Computed values

Task: estimate the r²SCAN+U result for LaCuO3 (space group Pm-3m) (remark: not an altermagnet).
Answer: current spin polarization along the optimal direction 0.00 %, maximum altermagnetic spin splitting 0.00 eV and average altermagnetic spin splitting 0.000 eV